{"formula": "ZrCuGaGe", "sg": "P4/nmm", "xc": "r²SCAN", "mean Bader atomic volume of zirconium [Å³]": 14.5, "mean Bader atomic volume of copper [Å³]": 13.1, "mean Bader atomic volume of gallium [Å³]": 19.2, "mean Bader atomic volume of germanium [Å³]": 19.3}
{"formula": "SnI2Br2", "sg": "C2/c", "case": "(11-1) surface", "xc": "r2SCAN+rVV10", "surface energy [J/m2]": 0.1}
{"formula": "CuHg2F8", "sg": "C2/m", "xc": "r²SCAN", "E_form [eV/atom]": -1.5}
{"formula": "V12SnGe3", "sg": "Pmmm", "xc": "r²SCAN", "N(E_F) with SOC [per eV per atom]": 1.23}
{"formula": "BaNbSbO6", "sg": "P-31c", "case": "missing antimony atom (VSb)", "xc": "r2SCAN with HSE06 band edges", "zero-phonon line (ZPL) for hole capture at q = -1 [eV]": 2.23, "reorganization energy for hole capture by the q = -1 defect [eV]": 1.12, "average phonon energy for hole capture in charge state -1 [meV]": 59, "lower bound to the Huang-Rhys S factor for hole capture at a centre in charge state -1": 18.8, "classical hole capture barrier (q = -1) [eV]": 0.28, "E_em (radiative h⁺ capture, initial charge -1) [eV]": 1.11}
{"formula": "Y2Ru2Ge", "sg": "C2/c", "xc": "r²SCAN", "stiffness coefficient c46 [GPa]": 9.7}
{"formula": "AlBN2", "sg": "Pm", "case": "+3.6% biaxial strain parallel to (100)", "xc": "LMBJ", "theoretical E_g (direct) [eV]": 4.010}
{"formula": "Al2BP3", "sg": "I-4m2", "case": "+6.75% shear deformation between [001] and [110]", "xc": "HSE06", "theoretical E_g (direct) [eV]": 1.783}
{"formula": "Ag5InGe", "sg": "P4/mmm", "xc": "PBEsol", "lowest zone-centre optic mode frequency (negative when imaginary) [cm-1]": 63.09, "basal-plane ρ_e-ph at 300 K [μΩ·cm]": 7.962, "c-axis electron-phonon resistivity at 300 K [μΩ·cm]": 10.71, "λ_e-ph": 0.380, "average distance an electron travels between collisions at 300 K [nm]": 11.99}
{"formula": "wurtsalt ZnZrN2", "xc": "r²SCAN", "modulus of rigidity (G) [GPa]": 88.9, "Young modulus [GPa]": 231, "Poisson's ratio σ": 0.30, "theoretical density [g/cm³]": 6.24, "K [GPa]": 193, "universal anisotropy index A^U": 0.86}
{"formula": "ZrP2O6F2", "sg": "P-3m1", "case": "conduction electrons", "xc": "HSE06+SOC", "Seebeck coefficient at 900 K and a carrier concentration of 1e+18 cm⁻³ [μV K⁻¹]": -697, "Seebeck coefficient at 900 K and a carrier concentration of 1e+19 cm⁻³ [μV K⁻¹]": -499, "Seebeck coefficient at 900 K and a carrier concentration of 1e+20 cm⁻³ [μV K⁻¹]": -302, "Seebeck coefficient at 900 K and a carrier concentration of 1e+21 cm⁻³ [μV K⁻¹]": -127}
{"formula": "BiZnIn2O6", "sg": "R3", "xc": "r²SCAN", "modulus of rigidity (G) [GPa]": 54.0, "Young modulus [GPa]": 145, "Poisson's ratio σ": 0.34, "theoretical density [g/cm³]": 7.76, "K [GPa]": 151, "universal anisotropy index A^U": 0.33}